Task: estimate the r²SCAN+U result for Ni3O4 (Fd-3m).
Answer: 400–700 nm absorption cross section per volume of a sphere in water in the small-particle limit 27 μm²/μm³ and 700–1350 nm absorption cross section per volume of a sphere in water in the small-particle limit 11 μm²/μm³

Q: What does WC give for RbAsCl2F2 (#5) (remark: doubtful: it includes the strain energy of another functional's geometry)?
A: The formation energy referenced to the C2 phases of RbAsF4 and RbAsCl4 is 1.210 meV atom⁻¹.

Task: estimate the r²SCAN result for SrCO3 (P21/m).
Answer: rate of change of the band gap with pressure 5.7 meV/GPa, computed V(dE_g/dV) -0.31 eV and bulk modulus (K) 54.4 GPa
As measured, SrCO3 (strontianite, Pnma) has a bulk modulus of 58 GPa (diamond-anvil direct volume measurement).

Q: What does HSE give for F_O in SrZr4(AsO4)6 (#148) (site 18f at 0.08 0.22 0.7)?
A: The ε(+1/-1) − E_v is 3.11 eV and the E_c − ε(+1/-1) is 3.30 eV.

Task: estimate the r²SCAN+rVV10 result for the fluorite CaF2 (110)/pyroxene-type BiGaO3 (001) interface.
Answer: work of separation 0.624 J m-2, shortest interatomic distance across the interface 2.24 Å and interface dipole potential step ΔV -1.19 eV

Task: estimate the r²SCAN + spin-orbit coupling result for p-type transport in YScO2Se (#11).
Answer: S (300 K, doping 1e+18 cm⁻³) 555 μV K⁻¹, S (300 K, doping 1e+19 cm⁻³) 358 μV K⁻¹, S (300 K, doping 1e+20 cm⁻³) 175 μV K⁻¹ and S (300 K, doping 1e+21 cm⁻³) 43 μV K⁻¹

Q: What does HSE give for LuMg2SbO6 (#148)?
A: The computed direct band gap is 5.58 eV and the computed energy gap including spin-orbit interaction is 5.39 eV.

Task: estimate the r²SCAN result for the (10-11) surface of BaZnSi (#194) (outermost layer Ba, subsurface Zn).
Answer: work function 2.0 eV

Q: What does SevenNet-l3i5 (machine-learned potential) give for BaAu2Ga (R-3m)?
A: The volume is 27 Å^3/atom.

Task: estimate the r²SCAN+rVV10 with HSE06 band edges result for In_Cd in ordered Mg0.5Cd0.5SnAs2 (#82) (in the growth that favours it most) (remark: further charges may be stable).
Answer: energy of formation for net charge +1 with the electron chemical potential at the VBM -0.57 eV and energy of formation for net charge 0 with the electron chemical potential at the VBM 0.26 eV

Q: What does GGA-PBEsol give for InAsS (#11) (remark: doubtful: differences from other cells or methods may come from unequal k-meshes, smearings or other settings)?
A: The lowest zone-center optical phonon frequency (negative if imaginary) is 29.71 cm⁻¹.

Q: What does WC give for Zr2RuPd (#225)?
A: The volume is 18 Å^3/atom.

Task: estimate the QSGW result for sulvanite-type Cu3VSe4.
Answer: computed band gap 1.6 eV

Task: estimate the r²SCAN+rVV10 with HSE06 band edges result for Al vacancy in Al2Se3 (Cc) (site 4a at 0 0.08 0, in the growth that favours it most) (remark: further charges may be stable).
Answer: formation energy (E_F = E_g/2) 0.99 eV

Task: estimate the r²SCAN+rVV10 result for the (0001) surface of Ho5Sb3 (#193) (outermost layer a half layer of Ho, subsurface Ho3Sb3).
Answer: work function 2.9 eV

Task: estimate the r²SCAN result for Be2SnSiP4 (I-4) (at 600 K).
Answer: median mean free path (MFP) of heat-conducting phonons 190 nm, median group velocity of heat-carrying phonons 3.6 km s⁻¹ and κ-weighted median phonon relaxation time 45 ps

Q: What does TASK give for ScRuC2 (#129)?
A: The average DOS within approximately ±0.4 eV of the Fermi level is 0.458 states/eV per atom.

Q: What does r²SCAN give for HfTaNi4Si4 (#65)?
A: The unit-cell edge length a is 5.149 Å, the lattice constant b is 9.793 Å, the lattice parameter c is 5.146 Å, the crystal density is 9.044 g/cm3, the mean nearest-neighbour distance is 2.352 Å and the distance from tantalum to the closest atom in its first coordination shell is 2.817 Å.

Q: What does r²SCAN+rVV10 give for HgP (#166)?
A: The in-plane (ab) electron effective mass is 0.10 m0 and the effective mass of electrons along the crystallographic c axis is 0.22 m0.

Task: estimate the r²SCAN result for CaLaNpO6 (P-31c).
Answer: magnitude of the O quadrupole coupling constant 2.01 MHz and highest NQR transition frequency for O 0.603 MHz

Task: estimate the HSEsol result for chalcopyrite ZnSiAs2.
Answer: total magnetic moment per atom 0.0 Bohr magnetons per atom

Task: estimate the r²SCAN+rVV10 result for Li3ZrCl7 (#8).
Answer: mean net atomic charge of Li from Bader analysis 0.90 e, mean net atomic charge of Zr from Bader analysis 2.46 e and mean net atomic charge of Cl from Bader analysis -0.74 e

Task: estimate the r²SCAN result for D03 Fe3Si.
Answer: photon-energy span of the hyperbolic band 0.00 eV, C* 8, L* 83.8, CIE a* -3, colour coordinate b* 7 and smallest principal plasma frequency ħω_p 6.29 eV

Q: What does r²SCAN give for BaCa2Rh (#63)?
A: The ΔH_f is -0.2 eV/atom.

Task: estimate the r²SCAN + spin-orbit coupling result for p-type transport in SrCaZnSb2 (#36) (remark: The undoped crystal's own electrons and holes change the coefficient by 10 μV/K or more up to 10¹⁹ per cm³ at 600 K and up to 10¹⁹ at 900 K, and the second set's often at heavier doping and lower temperature too. Those values, of which some even have their sign reversed, hang on the gap, and on giving electrons and holes the same relaxation time. r2SCAN usually makes a gap too narrow. HSE06 gives these bands a gap of 0.42 eV).
Answer: max. power factor/τ (Seebeck magnitude ≥ 100 μV/K, T = 300 K) 2.7 ×10¹⁰ W/(m K² s)

Task: estimate the r²SCAN result for Cr7Ge (#11).
Answer: ΔH_f 0.0 eV/atom

Task: estimate the HSE06 + spin-orbit coupling result for electrons in Cu2ZnSnS4 (P-42c).
Answer: peak τ-scaled power factor σS²/τ at 300 K 3.2 ×10¹⁰ W/(m K² s), peak τ-scaled power factor σS²/τ at 600 K 11 ×10¹⁰ W/(m K² s) and peak τ-scaled power factor σS²/τ at 900 K 21 ×10¹⁰ W/(m K² s)

Q: What does r²SCAN+rVV10 give for Ba2ZnBi3 (#25)?
A: The V_zz at the Zn nucleus is 6.60 ×10²¹ V/m², the EFG asymmetry parameter η at the Zn site is 0.10, the magnitude of the Zn quadrupole coupling constant is 19.5 MHz and the highest NQR transition frequency for Zn is 5.83 MHz.

Task: estimate the r²SCAN+rVV10 result for Tl6SnBr8 (#148).
Answer: computed band gap 2.8 eV

Q: What does r²SCAN+rVV10 shifted to the HSE06 gap give for Rb3NdDy2S6 (#12) (remark: 4f levels left out)?
A: The photon energy at which the direct absorption coefficient reaches 1 μm⁻¹ is 3.74 eV, the computed onset–gap separation (E_onset − E_gap) is 0.58 eV, the photon energy at which the direct absorption coefficient reaches 10 μm⁻¹ is 3.83 eV, the direct-transition absorption coefficient α(589 nm) is 0.00 per μm and the η_max of an ideal 0.5 μm thick solar cell (direct transitions only) is 0.4 %.

Task: estimate the r²SCAN result for SrPdSi2 (Cmcm).
Answer: elastic stiffness C11 122 GPa, elastic stiffness C12 54.2 GPa, elastic stiffness C13 52.9 GPa, elastic stiffness C22 138 GPa, elastic stiffness C23 80.5 GPa and elastic stiffness C33 140 GPa

Task: estimate the r²SCAN result for the (100) surface of SrNbO3 (#62).
Answer: surface energy per unit area 1.4 J m-2